Simulation summary

NbW (R-3m) was studied in GGA-PBEsol, where its unit cell volume (hexagonal axes) equals 101.9 Å³ and its number of atoms in the cell equals 6.
Within r²SCAN, NaHfIrSn (F-43m) is found to have a unit cell volume of 284.5 Å³ and a number of formula units Z of 4.
Al8AsN7 (F-43m) was studied in r²SCAN, where its unit cell volume equals 750.7 Å³ and its number of formula units Z equals 4.
NaPTeO5 (P-1) was studied in r²SCAN, where its unit cell volume (16 atoms) equals 212.3 Å³.
TaMo5 (P-1) was studied in HSE12s, where its unit cell volume equals 94.23 Å³, its number of atoms in the cell equals 6 and its volume per atom equals 15.70 Å³.
Pd5SbP (P4/mmm) was studied in r²SCAN, where its unit cell volume equals 110.5 Å³ and its number of atoms in the cell equals 7.
Within r²SCAN+U, Cu3V2O8 (copper(II) orthovanadate) (P21/c) is found to have a unit cell volume of 298.2 Å³ and a number of atoms in the cell of 26.
Within PET-OMAD-S (machine-learned potential), V3Mo (C2/m) is found to have a unit cell volume of 108.1 Å³ and a number of atoms in the cell of 8.
Tl2Ba2W3O12 (P1) was studied in GGA-PBEsol, where its unit cell volume equals 394.6 Å³ and its number of formula units Z equals 1.
Within SG4, Pb3CdS2Se2 (R3m) is found to have a unit cell volume (hexagonal axes, 24 atoms) of 606.0 Å³.
BiSb2Se5 (C2/m) was studied in r²SCAN+rVV10, where its unit cell volume (Z = 4) equals 908.8 Å³ and its volume per atom equals 28.40 Å³.
B3 titanium nitride was studied in MACE-MPA-0 (machine-learned potential), where its unit cell volume equals 94.60 Å³ and its number of atoms in the cell equals 8.
Within TM, Sc3Pd4Zn2 (C2/m) (remark: doubtful: the cell isn't fully relaxed) is found to have a unit cell volume (18 atoms) of 298.6 Å³.
Within PET-MAD-S 1.6 (machine-learned potential), SrNiS2O (Cmcm) is found to have a unit cell volume of 344.0 Å³, a number of formula units Z of 4 and a volume per atom of 17.20 Å³.
Within GGA-PBE, MnFeNi (I4mm) (remark: not the ground state) is found to have a unit cell volume (Z = 2) of 66.52 Å³.
Cu2InBS4 (I-4) was studied in r²SCAN+rVV10, where its unit cell volume equals 276.3 Å³, its number of formula units Z equals 2 and its volume per atom equals 17.27 Å³.
TiTaNbMo2Tc2 (Cmmm) was studied in r²SCAN, where its unit cell volume equals 443.0 Å³ and its number of formula units Z equals 4.
Within GFN1-xTB (tight binding), bcc silver is found to have a unit cell volume (2 atoms) of 38.07 Å³.
KRu2S2 (I4/mmm) was studied in r²SCAN, where its unit cell volume (10 atoms) equals 193.8 Å³.
HfSiC2 (P3m1) was studied in GGA-PBE, where its unit cell volume equals 106.9 Å³, its number of formula units Z equals 2 and its volume per atom equals 13.37 Å³.
Within GGA-PBEsol, kesterite BeCu2SnSe4 is found to have a unit cell volume (16 atoms) of 337.4 Å³ and a volume per atom of 21.09 Å³.
Within LDA+U, Ba3Cd2Sb4 (C2/m) is found to have a unit cell volume (18 atoms) of 588.6 Å³.
L12 Fe3Ga (Pm-3m) was studied in HSE, where its unit cell volume equals 50.79 Å³ and its number of atoms in the cell equals 4.
Within GGA-PBE, 3C-silicon carbide is found to have a unit cell volume (Z = 4) of 84.40 Å³ and a volume per atom of 10.55 Å³.
Within SevenNet-l3i5 (machine-learned potential), Pt3Cu3SnSb (Pmm2) is found to have a unit cell volume (8 atoms) of 127.6 Å³.
CaY2InO (P4/mmm) was studied in GGA-PBEsol, where its unit cell volume equals 106.4 Å³, its number of atoms in the cell equals 5 and its volume per atom equals 21.28 Å³.
Hf2Mo2TiO10 (R3m) was studied in CHGNet 0.3.0 (machine-learned potential), where its unit cell volume (hexagonal axes, Z = 3) equals 472.3 Å³.
Within PBE+D3(BJ), 1T-tantalum diselenide is found to have a unit cell volume (Z = 1) of 62.73 Å³ and a volume per atom of 20.91 Å³.
IrBr3 (iridium(III) bromide) (C2/m) was studied in rVV10, where its unit cell volume (16 atoms) equals 431.4 Å³.
LiSnI3 (R-3) was studied in HSE, where its unit cell volume (hexagonal axes, 30 atoms) equals 1116 Å³ and its volume per atom equals 37.21 Å³.
Within PET-OMat-S (machine-learned potential), HfCoZnIn (Imm2) is found to have a unit cell volume of 130.4 Å³ and a number of formula units Z of 2.
ZrTe2 (Pa-3) was studied in rVV10, where its unit cell volume equals 375.1 Å³ and its number of atoms in the cell equals 12.